Computed values

| compound | space group | system | method | remark | formation energy with Fermi level in mid gap [eV] |
|---|---|---|---|---|---|
| Cu₂AlBS₄ | #82 | Al antisite on the Cu site, 2a position (0, 0, 0), optimal growth conditions for forming this defect | r2SCAN with HSE06 band edges | further charges may be stable | 3.25 |
| Ag₂CdSiSe₄ | #121 | Cd antisite on the Ag site, under the most favorable growth conditions for the defect | r2SCAN+rVV10 with HSE06 band edges | - | 0.27 |
| ordered Mg₀.₂Zn₀.₈S | #156 | Zn antisite on the S site, 1b site (1/3, 2/3, 0.82), under the growth conditions most favorable for the defect | r2SCAN with HSE06 band edges | - | 2.77 |
| alpha-germanium monotelluride | #160 | Sc atom occupying a Ge lattice site, under the most favorable growth conditions for the defect | r2SCAN+rVV10 with HSE06 band edges | further charges may be stable | 0.90 |